Simulation summary

## Ge4SeS3 in P-1, holes
HSE06 + spin-orbit coupling results
S at carrier concentration 1e+18 cm⁻³ and T = 600 K: 640 uV/K
S at carrier concentration 1e+19 cm⁻³ and T = 600 K: 443 uV/K
S at carrier concentration 1e+20 cm⁻³ and T = 600 K: 256 uV/K
S at carrier concentration 1e+21 cm⁻³ and T = 600 K: 109 uV/K

## Cu2ZnSnTe2Se2 in C2, #5, n-type carriers
r2SCAN + spin-orbit coupling results
remark: The undoped crystal's own electrons and holes change the coefficient by 10 μV/K or more up to 10¹⁹ per cm³ at 300 K, up to 10¹⁹ at 600 K and up to 10²⁰ at 900 K, and the second set's often at heavier doping and lower temperature too. Those values hang on the gap, and on giving electrons and holes the same relaxation time. r2SCAN usually makes a gap too narrow. HSE06 gives these bands a gap of 0.50 eV
S at carrier concentration 1e+18 cm⁻³ and T = 600 K: -76 uV/K
S at carrier concentration 1e+19 cm⁻³ and T = 600 K: -107 uV/K
S at carrier concentration 1e+20 cm⁻³ and T = 600 K: -115 uV/K
S at carrier concentration 1e+21 cm⁻³ and T = 600 K: -44 uV/K

## Ag2MgGeS4 in I-4, #82, n-type carriers
r2SCAN + spin-orbit coupling results
S at carrier concentration 1e+18 cm⁻³ and T = 600 K: -398 uV/K
S at carrier concentration 1e+19 cm⁻³ and T = 600 K: -209 uV/K
S at carrier concentration 1e+20 cm⁻³ and T = 600 K: -75 uV/K

## Y2S3 in Pnma, electrons
r2SCAN + spin-orbit coupling results
remark: The undoped crystal's own electrons and holes change the coefficient by 10 μV/K or more up to 10¹⁸ per cm³ at 900 K, and the second set's often at heavier doping and lower temperature too. Those values hang on the gap, and on giving electrons and holes the same relaxation time. r2SCAN usually makes a gap too narrow. HSE06 gives these bands a gap of 1.44 eV
S at carrier concentration 1e+18 cm⁻³ and T = 600 K: -490 uV/K
S at carrier concentration 1e+19 cm⁻³ and T = 600 K: -295 uV/K
S at carrier concentration 1e+20 cm⁻³ and T = 600 K: -123 uV/K

## Y2MoO6 in C2/c, holes
HSE06 + spin-orbit coupling results
S at carrier concentration 1e+18 cm⁻³ and T = 600 K: 685 uV/K
S at carrier concentration 1e+19 cm⁻³ and T = 600 K: 486 uV/K
S at carrier concentration 1e+20 cm⁻³ and T = 600 K: 286 uV/K
S at carrier concentration 1e+21 cm⁻³ and T = 600 K: 72 uV/K

## Ba5Se4S in Immm, holes
r2SCAN + spin-orbit coupling results
S at carrier concentration 1e+18 cm⁻³ and T = 600 K: 670 uV/K
S at carrier concentration 1e+19 cm⁻³ and T = 600 K: 472 uV/K
S at carrier concentration 1e+20 cm⁻³ and T = 600 K: 281 uV/K
S at carrier concentration 1e+21 cm⁻³ and T = 600 K: 128 uV/K

## Ag3Ga(PO4)2 in C2/m, #12, valence-band holes
HSE06 + spin-orbit coupling results
S at carrier concentration 1e+18 cm⁻³ and T = 600 K: 790 uV/K
S at carrier concentration 1e+19 cm⁻³ and T = 600 K: 591 uV/K
S at carrier concentration 1e+20 cm⁻³ and T = 600 K: 393 uV/K
S at carrier concentration 1e+21 cm⁻³ and T = 600 K: 192 uV/K

## Sb2TeS2 in R-3m, holes
r2SCAN + spin-orbit coupling results
remark: The undoped crystal's own electrons and holes change the coefficient by 10 μV/K or more up to 10¹⁸ per cm³ at 600 K and up to 10¹⁹ at 900 K, and the second set's often at heavier doping and lower temperature too. Those values, of which some even have their sign reversed, hang on the gap, and on giving electrons and holes the same relaxation time. r2SCAN usually makes a gap too narrow. HSE06 gives these bands a gap of 1.08 eV
S at carrier concentration 1e+18 cm⁻³ and T = 600 K: 701 uV/K
S at carrier concentration 1e+19 cm⁻³ and T = 600 K: 515 uV/K
S at carrier concentration 1e+20 cm⁻³ and T = 600 K: 320 uV/K
S at carrier concentration 1e+21 cm⁻³ and T = 600 K: 148 uV/K

## Ag2MgGaF7 in Imma, electrons
r2SCAN + spin-orbit coupling results
S at carrier concentration 1e+18 cm⁻³ and T = 600 K: -504 uV/K
S at carrier concentration 1e+19 cm⁻³ and T = 600 K: -308 uV/K
S at carrier concentration 1e+20 cm⁻³ and T = 600 K: -132 uV/K

## CuInS2 in R3m, electrons
r2SCAN + spin-orbit coupling results
remark: The undoped crystal's own electrons and holes change the coefficient by 10 μV/K or more up to 10²⁰ per cm³ at 300 K, up to 10²⁰ at 600 K and up to 10²⁰ at 900 K, and the second set's often at heavier doping and lower temperature too. Those values hang on the overlap, and on giving electrons and holes the same relaxation time. r2SCAN can close a real gap. HSE06 gives these bands a gap of 0.02 eV
S at carrier concentration 1e+18 cm⁻³ and T = 600 K: -18 uV/K
S at carrier concentration 1e+19 cm⁻³ and T = 600 K: -21 uV/K
S at carrier concentration 1e+20 cm⁻³ and T = 600 K: -47 uV/K
S at carrier concentration 1e+21 cm⁻³ and T = 600 K: -44 uV/K

## Cu2ZnSiSeS3 in Cm, electrons
r2SCAN + spin-orbit coupling results
S at carrier concentration 1e+18 cm⁻³ and T = 600 K: -398 uV/K
S at carrier concentration 1e+19 cm⁻³ and T = 600 K: -211 uV/K
S at carrier concentration 1e+20 cm⁻³ and T = 600 K: -99 uV/K

## LiNb3O8 (lithium niobium oxide) in C2/c, #15, n-type carriers
r2SCAN + spin-orbit coupling results
S at carrier concentration 1e+18 cm⁻³ and T = 600 K: -700 uV/K
S at carrier concentration 1e+19 cm⁻³ and T = 600 K: -502 uV/K
S at carrier concentration 1e+20 cm⁻³ and T = 600 K: -305 uV/K
S at carrier concentration 1e+21 cm⁻³ and T = 600 K: -118 uV/K

## TlHgCl3 (thallium mercury chloride) in Pnma, #62, valence-band holes
r2SCAN + spin-orbit coupling results
S at carrier concentration 1e+18 cm⁻³ and T = 600 K: 699 uV/K
S at carrier concentration 1e+19 cm⁻³ and T = 600 K: 501 uV/K
S at carrier concentration 1e+20 cm⁻³ and T = 600 K: 304 uV/K
S at carrier concentration 1e+21 cm⁻³ and T = 600 K: 119 uV/K

## CuC2NH2Br in P-1, #2, n-type carriers
r2SCAN + spin-orbit coupling results
remark: The undoped crystal's own electrons and holes change the coefficient by 10 μV/K or more up to 10¹⁹ per cm³ at 900 K, and the second set's often at heavier doping and lower temperature too. Those values hang on the gap, and on giving electrons and holes the same relaxation time. r2SCAN usually makes a gap too narrow. HSE06 gives these bands a gap of 2.04 eV
S at carrier concentration 1e+18 cm⁻³ and T = 600 K: -733 uV/K
S at carrier concentration 1e+19 cm⁻³ and T = 600 K: -539 uV/K
S at carrier concentration 1e+20 cm⁻³ and T = 600 K: -341 uV/K
S at carrier concentration 1e+21 cm⁻³ and T = 600 K: -141 uV/K

## C16H20FeN14S2 in P-1, #2, n-type carriers
HSE06 + spin-orbit coupling results
remark: The electrons are so heavy that they may hop rather than move in bands, which the calculation assumes
S at carrier concentration 1e+18 cm⁻³ and T = 600 K: -748 uV/K
S at carrier concentration 1e+19 cm⁻³ and T = 600 K: -549 uV/K
S at carrier concentration 1e+20 cm⁻³ and T = 600 K: -350 uV/K
S at carrier concentration 1e+21 cm⁻³ and T = 600 K: -146 uV/K

## In2Sn2O7 (indium tin oxide) in Fd-3m, #227, n-type carriers
r2SCAN + spin-orbit coupling results
S at carrier concentration 1e+18 cm⁻³ and T = 600 K: -370 uV/K
S at carrier concentration 1e+19 cm⁻³ and T = 600 K: -184 uV/K
S at carrier concentration 1e+20 cm⁻³ and T = 600 K: -57 uV/K

## Y4Zr3O12 (yttrium zirconium oxide) in P-1, #2, n-type carriers
HSE06 + spin-orbit coupling results
S at carrier concentration 1e+18 cm⁻³ and T = 600 K: -680 uV/K
S at carrier concentration 1e+19 cm⁻³ and T = 600 K: -482 uV/K
S at carrier concentration 1e+20 cm⁻³ and T = 600 K: -287 uV/K
S at carrier concentration 1e+21 cm⁻³ and T = 600 K: -113 uV/K

## PbF2 (lead fluoride) in Fm-3m, #225, n-type carriers
HSE06 + spin-orbit coupling results
S at carrier concentration 1e+18 cm⁻³ and T = 600 K: -674 uV/K
S at carrier concentration 1e+19 cm⁻³ and T = 600 K: -476 uV/K
S at carrier concentration 1e+20 cm⁻³ and T = 600 K: -280 uV/K
S at carrier concentration 1e+21 cm⁻³ and T = 600 K: -109 uV/K

## Ba2Ca2Sb2S in I4/mmm, #139, valence-band holes
r2SCAN + spin-orbit coupling results
remark: The undoped crystal's own electrons and holes change the coefficient by 10 μV/K or more up to 10¹⁸ per cm³ at 900 K, and the second set's often at heavier doping and lower temperature too. Those values hang on the gap, and on giving electrons and holes the same relaxation time. r2SCAN usually makes a gap too narrow. HSE06 gives these bands a gap of 0.88 eV
S at carrier concentration 1e+18 cm⁻³ and T = 600 K: 544 uV/K
S at carrier concentration 1e+19 cm⁻³ and T = 600 K: 352 uV/K
S at carrier concentration 1e+20 cm⁻³ and T = 600 K: 174 uV/K
S at carrier concentration 1e+21 cm⁻³ and T = 600 K: 44 uV/K

## Sr4CaS5 in I4/mmm, holes
r2SCAN + spin-orbit coupling results
S at carrier concentration 1e+18 cm⁻³ and T = 600 K: 655 uV/K
S at carrier concentration 1e+19 cm⁻³ and T = 600 K: 457 uV/K
S at carrier concentration 1e+20 cm⁻³ and T = 600 K: 266 uV/K
S at carrier concentration 1e+21 cm⁻³ and T = 600 K: 113 uV/K

## ζ-V2O5, valence-band holes
r2SCAN + spin-orbit coupling results
remark: The holes are so heavy that they may hop rather than move in bands, which the calculation assumes
S at carrier concentration 1e+18 cm⁻³ and T = 600 K: 753 uV/K
S at carrier concentration 1e+19 cm⁻³ and T = 600 K: 554 uV/K
S at carrier concentration 1e+20 cm⁻³ and T = 600 K: 355 uV/K
S at carrier concentration 1e+21 cm⁻³ and T = 600 K: 149 uV/K

## KNO2 in Cm, #8, valence-band holes
HSE06 + spin-orbit coupling results
S at carrier concentration 1e+18 cm⁻³ and T = 600 K: 809 uV/K
S at carrier concentration 1e+19 cm⁻³ and T = 600 K: 610 uV/K
S at carrier concentration 1e+20 cm⁻³ and T = 600 K: 412 uV/K
S at carrier concentration 1e+21 cm⁻³ and T = 600 K: 219 uV/K

## ordered BeSe0.5S0.5 in P-4m2, #115, valence-band holes
HSE06 + spin-orbit coupling results
S at carrier concentration 1e+18 cm⁻³ and T = 600 K: 597 uV/K
S at carrier concentration 1e+19 cm⁻³ and T = 600 K: 401 uV/K
S at carrier concentration 1e+20 cm⁻³ and T = 600 K: 224 uV/K
S at carrier concentration 1e+21 cm⁻³ and T = 600 K: 94 uV/K

## AlB2-type HfB2 in P6/mmm, electrons
r2SCAN + spin-orbit coupling results
remark: The undoped crystal's own electrons and holes change the coefficient by 10 μV/K or more up to 10²¹ per cm³ at 300 K, up to 10²¹ at 600 K and up to 10²¹ at 900 K, and the second set's often at heavier doping and lower temperature too. Those values hang on the overlap, and on giving electrons and holes the same relaxation time. r2SCAN can close a real gap. HSE06 gives these bands no gap
S at carrier concentration 1e+18 cm⁻³ and T = 600 K: -22 uV/K
S at carrier concentration 1e+19 cm⁻³ and T = 600 K: -22 uV/K
S at carrier concentration 1e+20 cm⁻³ and T = 600 K: -21 uV/K
S at carrier concentration 1e+21 cm⁻³ and T = 600 K: -18 uV/K

## K2CdPb intermetallic in Cmcm, #63, valence-band holes
r2SCAN + spin-orbit coupling results
remark: The undoped crystal's own electrons and holes change the coefficient by 10 μV/K or more up to 10¹⁸ per cm³ at 300 K, up to 10²⁰ at 600 K and up to 10²⁰ at 900 K, and the second set's often at heavier doping and lower temperature too. Those values, of which some even have their sign reversed, hang on the gap, and on giving electrons and holes the same relaxation time. r2SCAN usually makes a gap too narrow. HSE06 gives these bands a gap of 0.36 eV
S at carrier concentration 1e+18 cm⁻³ and T = 600 K: -79 uV/K
S at carrier concentration 1e+19 cm⁻³ and T = 600 K: -2 uV/K
S at carrier concentration 1e+20 cm⁻³ and T = 600 K: 276 uV/K
S at carrier concentration 1e+21 cm⁻³ and T = 600 K: 143 uV/K

## MoGe2 (molybdenum germanide) in Pnma, #62, valence-band holes
r2SCAN + spin-orbit coupling results
remark: The undoped crystal's own electrons and holes change the coefficient by 10 μV/K or more up to 10²¹ per cm³ at 300 K, up to 10²¹ at 600 K and up to 10²¹ at 900 K, and the second set's often at heavier doping and lower temperature too. Those values, of which some even have their sign reversed, hang on the overlap, and on giving electrons and holes the same relaxation time
S at carrier concentration 1e+18 cm⁻³ and T = 600 K: 1 uV/K
S at carrier concentration 1e+20 cm⁻³ and T = 600 K: 6 uV/K
S at carrier concentration 1e+21 cm⁻³ and T = 600 K: 33 uV/K

## Ba2Sn intermetallic in Pnma, #62, valence-band holes
r2SCAN + spin-orbit coupling results
remark: The undoped crystal's own electrons and holes change the coefficient by 10 μV/K or more up to 10¹⁹ per cm³ at 600 K and up to 10²⁰ at 900 K, and the second set's often at heavier doping and lower temperature too. Those values, of which some even have their sign reversed, hang on the gap, and on giving electrons and holes the same relaxation time. r2SCAN usually makes a gap too narrow. HSE06 gives these bands a gap of 0.38 eV
S at carrier concentration 1e+18 cm⁻³ and T = 600 K: 30 uV/K
S at carrier concentration 1e+19 cm⁻³ and T = 600 K: 263 uV/K
S at carrier concentration 1e+20 cm⁻³ and T = 600 K: 155 uV/K
S at carrier concentration 1e+21 cm⁻³ and T = 600 K: 78 uV/K

## TlBiS2 (thallium bismuth sulfide) in R-3m, #166, n-type carriers
HSE06 + spin-orbit coupling results
S at carrier concentration 1e+18 cm⁻³ and T = 600 K: -290 uV/K
S at carrier concentration 1e+19 cm⁻³ and T = 600 K: -199 uV/K
S at carrier concentration 1e+20 cm⁻³ and T = 600 K: -116 uV/K

## RbCd(CO3)F in P-6c2, #188, n-type carriers
r2SCAN + spin-orbit coupling results
S at carrier concentration 1e+18 cm⁻³ and T = 600 K: -508 uV/K
S at carrier concentration 1e+19 cm⁻³ and T = 600 K: -312 uV/K
S at carrier concentration 1e+20 cm⁻³ and T = 600 K: -135 uV/K

## ordered Sr3Sb0.5P1.5 in P21/m, #11, valence-band holes
HSE06 + spin-orbit coupling results
S at carrier concentration 1e+18 cm⁻³ and T = 600 K: 628 uV/K
S at carrier concentration 1e+19 cm⁻³ and T = 600 K: 430 uV/K
S at carrier concentration 1e+20 cm⁻³ and T = 600 K: 230 uV/K
S at carrier concentration 1e+21 cm⁻³ and T = 600 K: 14 uV/K

## Li3BO3 in P21/c, #14, n-type carriers
HSE06 + spin-orbit coupling results
S at carrier concentration 1e+18 cm⁻³ and T = 600 K: -544 uV/K
S at carrier concentration 1e+19 cm⁻³ and T = 600 K: -347 uV/K
S at carrier concentration 1e+20 cm⁻³ and T = 600 K: -164 uV/K

## CuBC4N4 in P-43m, electrons
HSE06 + spin-orbit coupling results
S at carrier concentration 1e+18 cm⁻³ and T = 600 K: -849 uV/K
S at carrier concentration 1e+19 cm⁻³ and T = 600 K: -650 uV/K
S at carrier concentration 1e+20 cm⁻³ and T = 600 K: -452 uV/K
S at carrier concentration 1e+21 cm⁻³ and T = 600 K: -256 uV/K